Simulation summary

At the PBE level, P(Ge) (site 2 of 2) in SnSi₄C₃Ge₂ [Cm, no. 8] (1-in-6 replacement) shows a substitution energy E_sub of -0.8 eV.
At the PBE+D3 level, In(Sn) in AuCuSnBi [P3m1, no. 156] (1-in-9 replacement) (remark: doubtful: it includes the strain energy of another functional's geometry) shows a substitution energy E_sub of -0.2 eV.
At the SCAN level, P(Sb) (site 1 of 5) in ordered Ga₀.₈Al₀.₂Sb [Cm, no. 8] (1-in-15 replacement) (remark: doubtful: it includes the strain energy of another functional's geometry) shows a substitution energy E_sub of -0.4 eV.
According to r2SCAN, N(C) in Si₉C [R3m, no. 160] (1-in-4 replacement) has a substitution energy E_sub of -1.7 eV.
At the SevenNet-0+D3(BJ) (machine-learned potential) level, As substituting for Te (next to 3 Ga) in InGaSeTe [P3m1] (1 in 8) shows a substitution energy E_sub of 0.6 eV.
According to r2SCAN, C(Ge) (next to 1 Ge and 3 Si) in ordered Si₀.₅Ge₀.₅ [P2/m, no. 10] (1-in-12 replacement) (remark: doubtful: it includes the strain energy of another functional's geometry) has a substitution energy E_sub of 1.9 eV.
According to LDA, Ga(Sn) (site 2 of 3) in ordered Sn₁.₅Ge₁.₅N₄ [Pm, no. 6] (1-in-6 replacement) has a substitution energy E_sub of -0.1 eV.
According to optB88-vdW, Bi(Rh) in RhPtO₄ [Cmmm, no. 65] (1-in-4 replacement) has a substitution energy E_sub of 0.9 eV.
At the PET-OMAD-S (machine-learned potential) level, Sb substituting for Se in SnGe2SeTe2 [P3m1] (1 in 4) shows a substitution energy E_sub of 0.9 eV.
At the PET-OMat-S+D3(BJ) (machine-learned potential) level, Pb(In) in ordered In₀.₅Ga₀.₅S [P6₃mc, no. 186] (1-in-8 replacement) shows a substitution energy E_sub of 1.2 eV.
According to rev-vdW-DF2, Bi(Mo) in ordered W₀.₅Mo₀.₅S₀.₅Te₁.₅ [P3m1, no. 156] (1-in-4 replacement) has a substitution energy E_sub of 3.4 eV.